First-principles data

Compound	Space group	Theory	Result
TiAlCu<sub>2</sub>	P4mm	PBEsol	lowest optical phonon at the zone centre (negative if imaginary) 178.1 cm⁻¹; resistivity from phonons at 300 K (in the basal plane) 23.82 μΩ cm; resistivity from phonons at 300 K (along c) 22.12 μΩ cm; electron-phonon coupling constant λ 0.449; electrons' mean free path at 300 K 5.569 nm
CrOF	P-3	r2SCAN+rVV10	density 4.53 g/cm³; energy above competing phases 64 meV/atom; cohesive energy 5.20 eV/atom
TiWRhCu	P4mm	PET-OMAD-S (machine-learned potential)	energy of formation -0.17 eV/atom
CaC<sub>2</sub>O<sub>5</sub>	Fdd2	r²SCAN	energy of formation -1.95 eV/atom